Calculated properties

| formula | space group | method | energy of formation [eV per atom] |
|---|---|---|---|
| ZnLaPt2Al2 | P-3m1 | r2SCAN+SOC | -1.0 |
| K2SiP2 | Ibam, orthorhombic | PBEsol | -0.5 |
| Sc3Te2Se2 | C2/m, monoclinic | r2SCAN+rVV10 | -1.7 |
| HfFe5 | F-43m, cubic | PBEsol | -0.2 |